Computed values

At the PBEsol level, ordered In0.25Al0.75As [Cm, No. 8] shows a formation enthalpy of -0.4 eV per atom.

According to r2SCAN, ScCuZn2 [Fm-3m] has a formation enthalpy of -0.3 eV per atom.

At the r2SCAN level, SrPdIn [Pnma, No. 62] shows a formation enthalpy of -0.7 eV per atom.

At the r2SCAN+U+rVV10 level, WTc3N3Cl9 [Cm] shows a formation enthalpy of -0.7 eV per atom.

At the r2SCAN level, CsMn3S4 [P2, No. 3] shows a formation enthalpy of -1.1 eV per atom.

According to r2SCAN, BaSn(BO3)2 [P312, No. 149] has a formation enthalpy of -2.5 eV per atom.

At the PBE level, BGaP2 [P-4m2, No. 115] shows a formation enthalpy of -0.2 eV per atom.

According to r2SCAN, Na3Sc(BO3)2 [P-1] has a formation enthalpy of -2.7 eV per atom.

According to PET-OMAD-S (machine-learned potential), cadmium germanium nitride [R3m, No. 160] has a formation enthalpy of 0.2 eV per atom.

At the r2SCAN level, Na4Ti3O8 [F222, No. 22] shows a formation enthalpy of -2.7 eV per atom.

According to rev-vdW-DF2, AlSb2AsTe5 [P3m1, No. 156] has a formation enthalpy of -0.1 eV per atom.

According to r2SCAN, LaGdAu [I4mm] has a formation enthalpy of -0.6 eV per atom.

According to r2SCAN, Cs4UO5 [I4] has a formation enthalpy of -2.4 eV per atom.

According to LDA, Pd2AsTe3Se3 [R3] has a formation enthalpy of -0.3 eV per atom.

According to r2SCAN, Gd5Pt2Sb [I4/mcm, No. 140] has a formation enthalpy of -1.0 eV per atom.

At the r2SCAN+rVV10 level, FeHfTe [F-43m] shows a formation enthalpy of -0.4 eV per atom.

According to r2SCAN, Al3BN4 [Pmn2_1, No. 31] has a formation enthalpy of -1.4 eV per atom.

At the r2SCAN level, LuThPt2 [P-1] shows a formation enthalpy of -1.4 eV per atom.

At the HSEsol level, Rb2CuGaBr6 [Fm-3m, No. 225] shows a formation enthalpy of -1.2 eV per atom.

At the LDA level, In2HfI6 [P2_1/c, No. 14] shows a formation enthalpy of -0.7 eV per atom.

According to PBE, MnCoSn [P6_3/mmc, No. 194] has a formation enthalpy of 0.1 eV per atom.

At the r2SCAN+U level, K3BiCo2W2O12 [P4_2/nnm, No. 134] shows a formation enthalpy of -1.8 eV per atom.

At the PET-OMat-S (machine-learned potential) level, In2GaP3 [I-4m2, No. 119] shows a formation enthalpy of -0.3 eV per atom.

According to r2SCAN, Ag2HgI4 [P21/m] has a formation enthalpy of -0.3 eV per atom.

According to optB88-vdW, TlAcTe2 [R-3m] has a formation enthalpy of -1.2 eV per atom.

At the r2SCAN+rVV10 level, ordered Rb0.5Na0.5CuO2 [P-1, No. 2] shows a formation enthalpy of -1.1 eV per atom.

According to r2SCAN, Rb2SrMgI6 [Cmc21] has a formation enthalpy of -1.6 eV per atom.

According to r2SCAN+U, Li2NiFe3F12 [Cmm2, No. 35] has a formation enthalpy of -2.7 eV per atom.

According to revPBE, NaNGeO [R3m, No. 160] has a formation enthalpy of -0.1 eV per atom.

At the r2SCAN level, weberite-type Y3TaO7 [C222_1, No. 20] shows a formation enthalpy of -3.7 eV per atom.

At the r2SCAN level, NiCuSn2 [P-3m1, No. 164] shows a formation enthalpy of -0.1 eV per atom.

According to r2SCAN, ordered K0.5Na0.5SnBr3 [R3, No. 146] has a formation enthalpy of -1.2 eV per atom.